Simulation summary

## orthorhombic Sr2CdUS5 (Cmc2_1)
r²SCAN+rVV10 results
average Bader volume of Sr: 19.0 Å3
average Bader volume of Cd: 18.4 Å3
average Bader volume of U: 19.6 Å3
average Bader volume of S: 29.0 Å3

## orthorhombic Sc2Co3Al9 (Cmcm)
r²SCAN results
average Bader volume of Sc: 11.5 Å3
average Bader volume of Co: 29.1 Å3
average Bader volume of Al: 10.5 Å3

## orthorhombic BaCd(SeO3)2 (Pnma)
r²SCAN results
average Bader volume of Ba: 24.1 Å3
average Bader volume of Cd: 15.8 Å3
average Bader volume of Se: 16.5 Å3
average Bader volume of O: 14.9 Å3

## orthorhombic Hf3FeN (Cmcm)
r²SCAN results
average Bader volume of Hf: 14.9 Å3
average Bader volume of Fe: 21.3 Å3
average Bader volume of N: 12.0 Å3

## tetragonal MnAu4 (I4/m)
r²SCAN results
average Bader volume of Mn: 11.1 Å3
average Bader volume of Au: 18.6 Å3

## triclinic Yb2(C2O4)(HPO3)2·4H2O (P-1)
r²SCAN results
average Bader volume of Yb: 11.9 Å3
average Bader volume of H: 3.4 Å3
average Bader volume of C: 4.6 Å3
average Bader volume of P: 3.7 Å3
average Bader volume of O: 16.0 Å3

## tetragonal HfZrRh2Cu2In2 (P-4m2)
r²SCAN results
average Bader volume of Hf: 13.6 Å3
average Bader volume of Zr: 13.7 Å3
average Bader volume of Rh: 20.7 Å3
average Bader volume of Cu: 14.8 Å3
average Bader volume of In: 17.3 Å3

## orthorhombic CuMg3O4 (Cmmm)
r²SCAN+U results
average Bader volume of Cu: 8.8 Å3
average Bader volume of Mg: 4.5 Å3
average Bader volume of O: 13.2 Å3